DFT results

According to DFT-r2SCAN, BaCuB2O5 (C2) has a conventional cell volume (Z = 2) of 236.9 Å³.

According to r2SCAN+D3(BJ)-ATM, NaLi<sub>2</sub>O<sub>3</sub> (R32, #155) has a conventional cell volume (hexagonal axes) of 356.7 Å³ and a number of atoms in the cell of 36.

At the PET-OMAD-S (machine-learned potential) level, ZnCu (P4mm) shows a conventional cell volume (Z = 3) of 74.28 Å³.

According to DFT-r2SCAN, SrLaSiO<sub>3</sub>N (Pnma, #62) has a conventional cell volume (28 atoms) of 393.1 Å³.

At the DFT-r2SCAN level, Mg3AsN (Imma) shows a conventional cell volume (20 atoms) of 297.8 Å³.

According to DFT-r2SCAN, CoCaCr<sub>4</sub>O<sub>8</sub> (F-43m, #216) (remark: not the ground state) has a conventional cell volume of 622.3 Å³ and a number of formula units Z of 4.

According to DFT-r2SCAN, AlZr<sub>3</sub>N<sub>2</sub> (P6<sub>3</sub>/mmc, #194) has a conventional cell volume (12 atoms) of 178.7 Å³ and a volume per atom of 14.89 Å³.

According to DFT-PBEsol, CdNi<sub>2</sub>Si (P6<sub>3</sub>/mmc, #194) has a conventional cell volume (8 atoms) of 109.1 Å³.